Computed values

| Crystal | Functional | Result |
|---|---|---|
| I41/amd YSi2(001) on I41md NbAs(001) | r2SCAN+rVV10 | minimum interfacial distance 2.47 Å |
| I-42d SiO2(110) on I-42d CuGaSe2(101) | r2SCAN+rVV10 | minimum interfacial distance 1.81 Å |
| Fm-3m ZrN(100) on a Cmcm CaSO4(010) substrate | r2SCAN+rVV10 | minimum interfacial distance 2.30 Å; interfacial dipole shift 0.0834 eV |
| Pm-3m LuMg(100) on an I4_1/a BaWO4(001) substrate | r2SCAN+rVV10 | minimum interfacial distance 2.09 Å; interfacial dipole shift 1.01 eV |
| Pm-3m PrHg(100) on an I-4 Cu2ZnSnS4(100) substrate | r2SCAN+rVV10 | minimum interfacial distance 2.78 Å; interfacial dipole shift -1.40 eV |
| P63/mmc ZrNi3(10-11) on I41/a CaMoO4(101) | r2SCAN+rVV10 | minimum interfacial distance 2.01 Å; interfacial dipole shift 1.24 eV |
| Fd-3m C(100) on a C2/m MnPS3(001) substrate | r2SCAN+rVV10 | minimum interfacial distance 3.31 Å |
| Fm-3m ErSb(100) on a P6_3/mmc MoS2(0001) substrate | r2SCAN+rVV10 | minimum interfacial distance 3.16 Å; interfacial dipole shift -0.43 eV |
| Pm-3m MgAu(110) on P63mc BeO(11-20) | r2SCAN+rVV10 | minimum interfacial distance 2.15 Å; interfacial dipole shift 0.79 eV |
| P-6m2 WN(10-10) on Pnma SrZrO3(010) | r2SCAN+rVV10 | minimum interfacial distance 2.00 Å; interfacial dipole shift 1.63 eV |
| Fm-3m Rh2P(110) on a Pnma CaZrO3(100) substrate | r2SCAN+rVV10 | minimum interfacial distance 2.04 Å; interfacial dipole shift 0.65 eV |
| P6_3/mmc PtSb(10-10) on an Ibam SiSe2(010) substrate | r2SCAN+rVV10 | minimum interfacial distance 3.56 Å; interfacial dipole shift 0.15 eV |
| P4_2/mnm IrO2(101) on a Fm-3m Li2Te(111) substrate, lattice match 4 | r2SCAN+rVV10 | minimum interfacial distance 1.75 Å; interfacial dipole shift 1.02 eV |
| P3_121 GeO2(10-11) on a Fm-3m Cs2PbCl6(100) substrate | r2SCAN+rVV10 | minimum interfacial distance 2.88 Å |
| P4_2/mnm IrO2(101) on a C2/c Ba2ZnO3(001) substrate | r2SCAN+rVV10 | minimum interfacial distance 2.02 Å; interfacial dipole shift 1.96 eV |
| P-31c Ti6O(0001) on a Pnma SrCO3(100) substrate | r2SCAN+rVV10 | minimum interfacial distance 1.94 Å; interfacial dipole shift 2.33 eV |
| I4mm Pb2ZrTiO6(100) [perovskite (110)] on a P4mm BaTiO3(110) substrate, lattice match 3 | r2SCAN+rVV10 | minimum interfacial distance 1.91 Å |
| Fd-3m ZrMo2(100) on a Cmc2_1 Ca3Ti2O7(100) substrate | r2SCAN+rVV10 | minimum interfacial distance 2.01 Å; interfacial dipole shift 1.87 eV |
| Pmmn Cu3Al(100) on a R-3m CuAlO2(01-12) substrate | r2SCAN+rVV10 | minimum interfacial distance 1.89 Å; interfacial dipole shift 0.65 eV |
| Cmcm CaAg(111) on a F-43m InAs(110) substrate | r2SCAN+rVV10 | minimum interfacial distance 2.71 Å; interfacial dipole shift -1.18 eV |
| I4/mcm Fe2B(101) on P-4m2 AlGaAs2(100) [zincblende (110)] | r2SCAN+rVV10 | minimum interfacial distance 2.13 Å; interfacial dipole shift -0.236 eV |
| P4/mmm NbRu(101) on an I4/mmm Sr2TiO4(001) substrate | r2SCAN+rVV10 | minimum interfacial distance 1.95 Å; interfacial dipole shift 3.29 eV |
| Fm-3m HfN(100) on a P2_13 FeSi(100) substrate | r2SCAN+rVV10 | minimum interfacial distance 2.06 Å; interfacial dipole shift -1.75 eV |
| I4/mmm K2HgO2(001) on a Fd-3m Si(100) substrate | r2SCAN+rVV10 | minimum interfacial distance 1.58 Å; interfacial dipole shift -1.76 eV |
| Cmcm TiSi2(001) on a F-43m InSb(110) substrate | r2SCAN+rVV10 | minimum interfacial distance 2.57 Å; interfacial dipole shift 0.37 eV |
| P6_3/mmc Zn(0001) on a P-3m1 CaI2(0001) substrate | r2SCAN+rVV10 | minimum interfacial distance 3.81 Å; interfacial dipole shift 0.317 eV |
| Fm-3m TiN(100) on P-62m SrAs(10-10) | r2SCAN+rVV10 | minimum interfacial distance 2.66 Å; interfacial dipole shift 0.142 eV |
| Pm-3m Fe4N(111) on a P6_3/mmc WS2(0001) substrate | r2SCAN+rVV10 | minimum interfacial distance 2.31 Å; interfacial dipole shift 0.17 eV |
| P63/mmc Tb(10-11) on R-3m SrZrN2(10-14) | r2SCAN+rVV10 | minimum interfacial distance 2.24 Å; interfacial dipole shift 1.17 eV |
| Pmmn TaNi3(001) on a P6_3/mmc MoSe2(0001) substrate | r2SCAN+rVV10 | minimum interfacial distance 2.27 Å; interfacial dipole shift 0.38 eV |
| Fm-3m LaSb(100) on a P4_2/m PdS(001) substrate | r2SCAN+rVV10 | minimum interfacial distance 2.55 Å; interfacial dipole shift -1.28 eV |
| Fm-3m Co2FeAl(111) on C2/c Y2SiO5(10-1) | r2SCAN+rVV10 | minimum interfacial distance 1.83 Å; interfacial dipole shift 0.823 eV |